Formula	Space group	Theory	Remark	Result
ScCr2Ga4	I4/mmm	r²SCAN	With all its spins parallel, the crystal lies 169 meV per spin above this order in r2SCAN, which is far less than in the model. So its spins don't follow the model, and none of these values can be relied on	mean-field critical temperature 1690 K; Curie-Weiss temperature θCW -1590 K; magnon bandwidth W 387 meV; maximum spin-wave velocity 120 km/s
C₂H₈Cl₂MnN₄O₂	Iba2, no. 45	r2SCAN+rVV10	-	mean-field critical temperature 22 K; Curie-Weiss temperature θCW -29 K; magnon bandwidth W 2.0 meV; maximum spin-wave velocity 1.0 km/s
LiBa2Fe2N3	C2/c	r²SCAN	-	mean-field critical temperature 1560 K; Curie-Weiss temperature θCW -1470 K; magnon bandwidth W 270 meV; maximum spin-wave velocity 110 km/s; slowest magnon speed 12 km/s